First-principles data

Sc4Au5Al in P4/mmm; r²SCAN; energy above hull: 90 meV/atom; cohesive energy: 4.44 eV/atom; states at Fermi level: 0.58 per eV per atom; unenhanced Sommerfeld coefficient: 13.8 mJ/(mol K²); density: 10.57 g/cm³; formation energy with spin-orbit coupling: -0.793 eV/atom